Computed values

When CsCl-type CsBr in Pm3̄m (at the r2SCAN+rVV10 geometry) is calculated with PBE0, the theoretical band-gap energy is 6.48 eV. Experiment gives it a band gap of 7.3 eV (CsCl type, mostly low-temperature values).